First-principles data

Ni1 Si1 Sr2 [No. 160] by r2SCAN+rVV10 -> Vzz(Ni) 3.66 ×10²¹ V/m², asymmetry parameter η of the Ni EFG tensor 0.00, magnitude of e²qQ/h at the Ni site 14.3 MHz, highest nuclear quadrupole resonance frequency of nickel 7.16 MHz, Vzz(Si) 1.67 ×10²¹ V/m², asymmetry parameter η of the Si EFG tensor 0.00
Ni10 Sc1 Sr1 [No. 47] by DFT-r2SCAN -> Vzz(Sr) 4.78 ×10²¹ V/m², asymmetry parameter η of the Sr EFG tensor 0.22, magnitude of e²qQ/h at the Sr site 35.2 MHz, highest nuclear quadrupole resonance frequency of strontium 5.85 MHz, Vzz(Sc) 3.84 ×10²¹ V/m², asymmetry parameter η of the Sc EFG tensor 0.17
Ga1 Mn3 Pd12 [No. 123] by DFT-r2SCAN -> Vzz(Ga) -0.63 ×10²¹ V/m², asymmetry parameter η of the Ga EFG tensor 0.00, magnitude of e²qQ/h at the Ga site 2.60 MHz, highest nuclear quadrupole resonance frequency of gallium 1.30 MHz
N3 Na1 Ti2 [No. 63] by DFT-r2SCAN -> Vzz(Na) -1.90 ×10²¹ V/m², asymmetry parameter η of the Na EFG tensor 0.64, magnitude of e²qQ/h at the Na site 4.78 MHz, highest nuclear quadrupole resonance frequency of sodium 2.55 MHz, Vzz(Ti) 2.62 ×10²¹ V/m², asymmetry parameter η of the Ti EFG tensor 0.30
Ag1 Al2 Zn1 [No. 166] by DFT-r2SCAN -> Vzz(Ag) -2.63 ×10²¹ V/m², asymmetry parameter η of the Ag EFG tensor 0.00, Vzz(Zn) -4.90 ×10²¹ V/m², asymmetry parameter η of the Zn EFG tensor 0.00, magnitude of e²qQ/h at the Zn site 14.5 MHz, highest nuclear quadrupole resonance frequency of zinc 4.34 MHz
Au4 Ca1 Ga2 Sc1 [No. 166] by DFT-r2SCAN -> Vzz(Ca) -0.08 ×10²¹ V/m², asymmetry parameter η of the Ca EFG tensor 0.00, magnitude of e²qQ/h at the Ca site 0.075 MHz, highest nuclear quadrupole resonance frequency of calcium 0.016 MHz, Vzz(Sc) -0.16 ×10²¹ V/m², asymmetry parameter η of the Sc EFG tensor 0.00
Ir1 Rh1 Ti2 [No. 63] by DFT-r2SCAN -> Vzz(Rh) -5.09 ×10²¹ V/m²
C18H17ClO2S [P-1] by r2SCAN+rVV10 -> Vzz(S) -19.3 ×10²¹ V/m², asymmetry parameter η of the S EFG tensor 0.14, magnitude of e²qQ/h at the S site 32.5 MHz, highest nuclear quadrupole resonance frequency of sulfur 16.3 MHz, Vzz(Cl) 34.6 ×10²¹ V/m², asymmetry parameter η of the Cl EFG tensor 0.14
Cr1 O5 P1 Zn1 [No. 15] by r2SCAN+U -> Vzz(Zn) -13.6 ×10²¹ V/m², asymmetry parameter η of the Zn EFG tensor 0.38, magnitude of e²qQ/h at the Zn site 40.0 MHz, highest nuclear quadrupole resonance frequency of zinc 11.7 MHz, Vzz(Cr) -10.5 ×10²¹ V/m², asymmetry parameter η of the Cr EFG tensor 0.18
Mn1 W4 [No. 87] by DFT-r2SCAN -> Vzz(W) 6.51 ×10²¹ V/m², asymmetry parameter η of the W EFG tensor 0.59, Vzz(Mn) -0.41 ×10²¹ V/m², asymmetry parameter η of the Mn EFG tensor 0.00, magnitude of e²qQ/h at the Mn site 3.26 MHz, highest nuclear quadrupole resonance frequency of manganese 0.979 MHz
Br6 In1 Tl3 [No. 84] by r2SCAN+rVV10 -> Vzz(In) -1.00 ×10²¹ V/m², asymmetry parameter η of the In EFG tensor 0.44, magnitude of e²qQ/h at the In site 18.7 MHz, highest nuclear quadrupole resonance frequency of indium 3.07 MHz
C₂₀H₂₀AgF₆N₄Sb [No. 82] by r2SCAN+rVV10 -> Vzz(N) -7.75 ×10²¹ V/m², asymmetry parameter η of the N EFG tensor 0.30, magnitude of e²qQ/h at the N site 3.83 MHz, highest nuclear quadrupole resonance frequency of nitrogen 3.16 MHz
Hg1 O2 Pt1 [No. 166] by DFT-r2SCAN -> Vzz(O) -7.34 ×10²¹ V/m², asymmetry parameter η of the O EFG tensor 0.00, magnitude of e²qQ/h at the O site 4.54 MHz, highest nuclear quadrupole resonance frequency of oxygen 1.36 MHz
Al8 Ca1 Fe4 [No. 139] by DFT-r2SCAN -> Vzz(Ca) 1.93 ×10²¹ V/m², asymmetry parameter η of the Ca EFG tensor 0.00, magnitude of e²qQ/h at the Ca site 1.91 MHz, highest nuclear quadrupole resonance frequency of calcium 0.408 MHz, Vzz(Fe) -2.80 ×10²¹ V/m², asymmetry parameter η of the Fe EFG tensor 0.41
Ca2 Cr1 N3 [No. 2] by DFT-r2SCAN -> Vzz(Cr) -4.88 ×10²¹ V/m², asymmetry parameter η of the Cr EFG tensor 0.93, magnitude of e²qQ/h at the Cr site 17.7 MHz, highest nuclear quadrupole resonance frequency of chromium 10.0 MHz
Cu1 La1 Si2 [No. 63] by DFT-r2SCAN -> Vzz(La) -3.90 ×10²¹ V/m², asymmetry parameter η of the La EFG tensor 0.50, magnitude of e²qQ/h at the La site 19.4 MHz, highest nuclear quadrupole resonance frequency of lanthanum 4.05 MHz, Vzz(Cu) 0.37 ×10²¹ V/m², asymmetry parameter η of the Cu EFG tensor 0.62
Au3 Pd12 Sb1 [No. 123] by DFT-r2SCAN -> Vzz(Sb) -4.01 ×10²¹ V/m², asymmetry parameter η of the Sb EFG tensor 0.00, magnitude of e²qQ/h at the Sb site 52.6 MHz, highest nuclear quadrupole resonance frequency of antimony 15.8 MHz
Ca3Pa2MgAs6 [C2/m] by r2SCAN+rVV10 -> Vzz(Pa) 5.20 ×10²¹ V/m², asymmetry parameter η of the Pa EFG tensor 0.19, Vzz(Mg) 0.136 ×10²¹ V/m², asymmetry parameter η of the Mg EFG tensor 0.25, magnitude of e²qQ/h at the Mg site 0.655 MHz, highest nuclear quadrupole resonance frequency of magnesium 0.194 MHz
Al1 Ni1 V2 [No. 123] by DFT-r2SCAN -> Vzz(V) 1.30 ×10²¹ V/m², asymmetry parameter η of the V EFG tensor 1, magnitude of e²qQ/h at the V site 1.63 MHz, highest nuclear quadrupole resonance frequency of vanadium 0.312 MHz, Vzz(Ni) -3.18 ×10²¹ V/m², asymmetry parameter η of the Ni EFG tensor 0.00
C₁₆H₁₂N₂O₈Zn [No. 43] by r2SCAN+rVV10 -> Vzz(N) -1.84 ×10²¹ V/m², asymmetry parameter η of the N EFG tensor 0.42, magnitude of e²qQ/h at the N site 0.910 MHz, highest nuclear quadrupole resonance frequency of nitrogen 0.778 MHz, Vzz(Zn) 1.59 ×10²¹ V/m², asymmetry parameter η of the Zn EFG tensor 0.33
Au3 Ga4 Ir1 Y2 [No. 115] by DFT-r2SCAN -> Vzz(Y) 2.80 ×10²¹ V/m², asymmetry parameter η of the Y EFG tensor 0.43
Au1 La1 Se1 Sr1 Te2 [No. 63] by r2SCAN+rVV10 -> Vzz(Sr) -2.18 ×10²¹ V/m², asymmetry parameter η of the Sr EFG tensor 0.18, magnitude of e²qQ/h at the Sr site 16.1 MHz, highest nuclear quadrupole resonance frequency of strontium 2.67 MHz, Vzz(La) -3.54 ×10²¹ V/m², asymmetry parameter η of the La EFG tensor 0.21
Gd3 O1 Sc1 [No. 221] by DFT-r2SCAN -> Vzz(Gd) -13.9 ×10²¹ V/m², asymmetry parameter η of the Gd EFG tensor 0.59, magnitude of e²qQ/h at the Gd site 427 MHz, highest nuclear quadrupole resonance frequency of gadolinium 226 MHz, Vzz(Sc) 0.03 ×10²¹ V/m², Vzz(O) 0.39 ×10²¹ V/m²
C2 Fe1 N2 S2 [No. 12] by r2SCAN+rVV10 -> Vzz(Fe) 21.1 ×10²¹ V/m², asymmetry parameter η of the Fe EFG tensor 0.66, Vzz(C) -2.99 ×10²¹ V/m², asymmetry parameter η of the C EFG tensor 0.32, Vzz(N) -3.41 ×10²¹ V/m², asymmetry parameter η of the N EFG tensor 0.14